DFT results

Crystal  Space group  System  Functional  Remark  Solution energy at the solubility limit [eV]  Misfit volume ΔV [Å³ per solute atom]
YCuAl  P-62m  dilute Rh solute  r2SCAN  it replaces Cu  0.04  -0.2